Computed values

A Mg-for-Y substitution (Mg_Y) in YOF (P21/c) was studied in r2SCAN with HSE06 band edges, where its transition level above valence band (0/-1) equals 1.21 eV and its transition level below conduction band (0/-1) equals 5.45 eV. Within DFT-HSE06, the Li interstitial (Li_i) in 24R-SiC is found to have a transition level above valence band (+1/0) of 2.54 eV and a transition level below conduction band (+1/0) of 0.07 eV. Within r2SCAN with HSE06 band edges, K on Si's site in alpha-Si3N4 (P31c) (site 6c at 0.08 0.51 0) (remark: further charges may be stable) is found to have a transition level above valence band (0/-1) of 1.37 eV, a transition level below conduction band (0/-1) of 4.76 eV, a transition level above valence band (-1/-2) of 3.13 eV, a transition level below conduction band (-1/-2) of 3.00 eV, a transition level above valence band (-2/-3) of 3.49 eV and a transition level below conduction band (-2/-3) of 2.64 eV. Within r2SCAN with HSE06 band edges, a La-for-Ba substitution (La_Ba) in BaBiBS4 (C2/m) (remark: further charges may be stable) is found to have a transition level above valence band (+2/+1) of 0.71 eV and a transition level below conduction band (+2/+1) of 2.07 eV.